Crystal & Symmetry & Case & Functional & Remark & Result \\
\hline
Sr2Pd3Ag & P63/mmc, no. 194 & - & r²SCAN & - & convex hull distance ΔE_hull 20 meV/atom; energy of cohesion 3.67 eV per atom; N(EF) 0.36 per eV per atom; bare Sommerfeld coefficient 5.16 mJ/(mol K²); density ρ 7.91 g/cm^3 \\
Y3Ir3Ga & Cmcm, no. 63 & - & r²SCAN & - & convex hull distance ΔE_hull 8 meV/atom; energy of cohesion 6.14 eV per atom; N(EF) 0.52 per eV per atom; bare Sommerfeld coefficient 8.68 mJ/(mol K²); density ρ 10.5 g/cm^3; SOC-corrected formation energy -0.900 eV per atom \\
Ta5Ni & Cmmm, no. 65 & - & PBEsol+DMFT & - & γ 13.632 mJ/(mol K²) \\
NiAuO2 & P63/mmc, no. 194 & - & r2SCAN+U & - & convex hull distance ΔE_hull 0.0 meV/atom; N(EF) 0.52 per eV per atom; bare Sommerfeld coefficient 4.92 mJ/(mol K²); density ρ 10.32 g/cm^3; SOC-corrected formation energy -0.773 eV per atom \\
Y6Ge2SbS3 & C2/m, no. 12 & - & r²SCAN & - & convex hull distance ΔE_hull 49 meV/atom; energy of cohesion 5.39 eV per atom; N(EF) 0.18 per eV per atom; bare Sommerfeld coefficient 5.2 mJ/(mol K²); density ρ 5.10 g/cm^3; SOC-corrected formation energy -1.733 eV per atom \\
MoRh5Pt6 & Immm & - & r²SCAN & - & convex hull distance ΔE_hull 35 meV/atom; energy of cohesion 5.71 eV per atom; N(EF) 1.18 per eV per atom; bare Sommerfeld coefficient 33.5 mJ/(mol K²); density ρ 16.88 g/cm^3; SOC-corrected formation energy -0.136 eV per atom \\
Cu3Ag & C2/m & - & r²SCAN & - & convex hull distance ΔE_hull 100 meV/atom; energy of cohesion 3.54 eV per atom; N(EF) 0.28 per eV per atom; bare Sommerfeld coefficient 2.60 mJ/(mol K²); density ρ 9.53 g/cm^3 \\
K3PaU2Te6 & C2/m & - & r2SCAN+rVV10 & - & convex hull distance ΔE_hull 10 meV/atom; energy of cohesion 4.27 eV per atom; N(EF) 0.29 per eV per atom; bare Sommerfeld coefficient 8.0 mJ/(mol K²); density ρ 6.12 g/cm^3; SOC-corrected formation energy -1.188 eV per atom \\
TiRh2Cd & P4/mmm, no. 123 & - & r²SCAN & - & convex hull distance ΔE_hull 0.0 meV/atom; energy of cohesion 4.83 eV per atom; N(EF) 0.17 per eV per atom; bare Sommerfeld coefficient 1.64 mJ/(mol K²); density ρ 9.83 g/cm^3 \\
Zr6Fe2Ga & Immm, no. 71 & - & r²SCAN & - & convex hull distance ΔE_hull 146 meV/atom; energy of cohesion 5.24 eV per atom; N(EF) 0.88 per eV per atom; bare Sommerfeld coefficient 18.72 mJ/(mol K²); density ρ 6.75 g/cm^3 \\
Y3Rh2Sn7 & Cmmm & - & r²SCAN & - & convex hull distance ΔE_hull 87 meV/atom; energy of cohesion 4.44 eV per atom; N(EF) 0.47 per eV per atom; bare Sommerfeld coefficient 13.3 mJ/(mol K²); density ρ 7.48 g/cm^3; SOC-corrected formation energy -0.602 eV per atom \\
BaCa4Rh & C2/c & - & r²SCAN & - & convex hull distance ΔE_hull 41 meV/atom; energy of cohesion 2.80 eV per atom; N(EF) 0.69 per eV per atom; bare Sommerfeld coefficient 9.72 mJ/(mol K²); density ρ 2.81 g/cm^3 \\
melt-quenched amorphous Si26.4Al7Ca5.4O45.9N15.3 & - & - & r2SCAN+rVV10 & a learned potential made the glass & vibrational contribution to the entropy at room temperature 1.64 k_B per atom; vibrational zero-point energy 99.0 meV/atom \\
Zr5Ru19P12 & P-62m & - & PET-MAD, by thermodynamic integration & - & Tm (universal MLIP) 2112 K; uMLIP-predicted latent heat of melting 1357 kJ/mol; ΔV/V on melting (uMLIP) 6.4 % \\
Ni2Cu3Au3 & P2/m, no. 10 & - & PBEsol+DMFT & - & γ 22.240 mJ/(mol K²) \\
SrRhPtSn2 & P4/nmm, no. 129 & - & r²SCAN & - & convex hull distance ΔE_hull 0.0 meV/atom; energy of cohesion 4.68 eV per atom; N(EF) 0.40 per eV per atom; bare Sommerfeld coefficient 4.65 mJ/(mol K²); density ρ 9.16 g/cm^3; SOC-corrected formation energy -0.781 eV per atom \\
Ru2PtMn & Pmmm, no. 47 & - & PBEsol+DMFT & - & γ 20.828 mJ/(mol K²) \\
Sn3WO6 & C2/c & - & r2SCAN+rVV10 & - & CV,m at 50 K 55 J/(mol K); CV,m at 100 K 106 J/(mol K); CV,m at 200 K 169 J/(mol K); CV,m at 298 K 201 J/(mol K); CV,m at 600 K 234 J/(mol K); CV,m at 1000 K 243 J/(mol K) \\
K2VI5Br & I4mm, no. 107 & - & PBEsol+DMFT & - & γ 91.71 mJ/(mol K²) \\
tantalum tetratelluride (TaTe4) & P4/ncc, no. 130 & - & r2SCAN+rVV10 & - & convex hull distance ΔE_hull 0.0 meV/atom; energy of cohesion 3.97 eV per atom; N(EF) 0.15 per eV per atom; bare Sommerfeld coefficient 1.75 mJ/(mol K²); density ρ 7.76 g/cm^3; SOC-corrected formation energy -0.289 eV per atom \\
Ti2TaSi3 & P2/m, no. 10 & - & PBEsol+DMFT & - & γ 10.632 mJ/(mol K²) \\
SrCaRh & Pmma, no. 51 & - & r²SCAN & - & convex hull distance ΔE_hull 48 meV/atom; energy of cohesion 3.35 eV per atom; N(EF) 0.49 per eV per atom; bare Sommerfeld coefficient 3.45 mJ/(mol K²); density ρ 4.47 g/cm^3 \\
MgNi2Al & P4/mmm & +2.25% uniaxial strain along [110] & PBEsol+DMFT & - & γ 5.576 mJ/(mol K²) \\
NbNi4 & R-3m & - & PBEsol+DMFT & - & γ 54.15 mJ/(mol K²) \\
KPd2Bi2 & C2/m & - & r2SCAN+rVV10 & - & convex hull distance ΔE_hull 19 meV/atom; energy of cohesion 3.34 eV per atom; N(EF) 0.49 per eV per atom; bare Sommerfeld coefficient 5.70 mJ/(mol K²); density ρ 8.41 g/cm^3; SOC-corrected formation energy -0.325 eV per atom \\
LaNdOs2P2O2 & P4mm & - & r²SCAN & 4f levels left out & convex hull distance ΔE_hull 0.0 meV/atom; N(EF) 0.18 per eV per atom; bare Sommerfeld coefficient 3.44 mJ/(mol K²); density ρ 9.16 g/cm^3; SOC-corrected formation energy -2.045 eV per atom \\
GaV3O9 & C2/m, no. 12 & - & a learned potential, harmonic, at constant volume, without any electrons' part, on a structure that the potential relaxed and DFT didn't & - & harmonic heat capacity at 298 K by a learned potential 233 J/(mol K) \\
FrTl2In & P21/m, no. 11 & - & r²SCAN & - & convex hull distance ΔE_hull 28 meV/atom; N(EF) 0.49 per eV per atom; bare Sommerfeld coefficient 4.64 mJ/(mol K²); density ρ 8.04 g/cm^3; SOC-corrected formation energy -0.152 eV per atom \\
Ir2NiGa & P4/mmm, no. 123 & - & PBEsol+DMFT & - & γ 8.444 mJ/(mol K²) \\
Fe6RhPt & P4/mmm, no. 123 & - & r²SCAN & - & convex hull distance ΔE_hull 19 meV/atom; energy of cohesion 5.06 eV per atom; N(EF) 0.47 per eV per atom; bare Sommerfeld coefficient 8.80 mJ/(mol K²); density ρ 10.26 g/cm^3; SOC-corrected formation energy -0.166 eV per atom \\
ZnVN2 & Pna21, no. 33 & double counting: fixed, bands: pbesol, kelvin: 600 & PBEsol+DMFT at 600 K with a fixed double counting & - & percentage of magnetic-ion-derived states at the poorer edge of the DMFT gap Eg, reported as 0 if Eg is zero or set by a wide band 0.00 %; electronic heat capacity coefficient by DMFT 25.2 mJ/(mol K²) \\
ordered Sc0.2In0.8N & P3m1, no. 156 & - & PET-MAD, harmonic, at constant volume, on a structure that the potential relaxed and DFT didn't & - & harmonic heat capacity at 298 K by a learned potential 38.6 J/(mol K) \\